{"formula": "TlPt₂Se₃", "sg": "No. 164", "case": "iodine replacing selenium, defect formation energy minimized over growth conditions", "xc": "r2SCAN with HSE06 band edges", "remark": "further charges may be stable", "formation energy (charge +1, Fermi level at VBM) [eV]": 0.81, "formation energy (charge 0, Fermi level at VBM) [eV]": 1.50}
{"formula": "Zn₂GaO₂N", "sg": "No. 36", "case": "missing oxygen atom, μi fixed by the host's decomposition phases", "xc": "r2SCAN with HSE06 band edges", "remark": "further charges may be stable", "formation energy (charge +2, Fermi level at VBM) [eV]": -1.59, "formation energy (charge +1, Fermi level at VBM) [eV]": -0.08, "formation energy (charge 0, Fermi level at VBM) [eV]": 1.22}